Calculated properties

Pt2CuIn intermetallic in P4/mmm, No. 123 was studied in GGA-PBEsol, where its minimum optical phonon frequency ω_min at the Γ point (imaginary modes negative) equals 98.68 cm-1.